DFT (r2SCAN) run on RuMn3Y2Si4 (space group C222) finished: mean separation ⟨d⟩ between ruthenium and its 4 closest neighbors = 2.407 angstrom